Simulation summary

Q: What does HSE06 give for HfCoZnAl [F-43m]?
A: The computed bandgap energy is 0.00 eV.

Task: estimate the r²SCAN result for CuCoTiS4 [Imma].
Answer: computed bandgap energy 0.00 eV

Q: What does HSE06 give for barbosalite (Fe3(PO4)2(OH)2)?
A: The computed bandgap energy is 1.83 eV.

Task: estimate the r²SCAN result for Rb2ZnSi3O8 [P1].
Answer: computed bandgap energy 4.56 eV